formula; functional; interface energy [J/m²]
silicon(111)–Rh₂Si interface; DFT-r2SCAN; 0.288
aluminum antimonide (001)–Ti₂Cu₃ interface; DFT-r2SCAN; 0.43
AlGaAs₂(110)–tin interface; DFT-r2SCAN; 0.586
Pd2Si on GaP(001); DFT-r2SCAN; 1.05
6H-SiC(0001)–scandium monosilicide interface; DFT-r2SCAN; 2.02
Lu on Si(110); DFT-r2SCAN; -1.47
α-Ga₂O₃(112̄0)–VNi₂ interface; DFT-r2SCAN; 0.08
Ta5Si3 on Ge(111); DFT-r2SCAN; 1.50
gallium nitride (0001)–Ir₂Si interface; DFT-r2SCAN; 1.42
silicon(001)–gadolinium interface; DFT-r2SCAN; -2.05
Cu2Sb on AlGaN2(10-10); DFT-r2SCAN; 1.70
gallium antimonide (110)–RhPb interface; DFT-r2SCAN; 0.37